At the DFT (LDA) level, Al₄CoRh₂Ru [R3̄m, no. 166] (remark: doubtful: it includes the strain energy of another functional's geometry) shows an energy of formation of -0.88 eV per atom.
According to DFT (r2SCAN), B₂₄CSi [P4̄n2, no. 118] has an energy of formation of -0.04 eV per atom.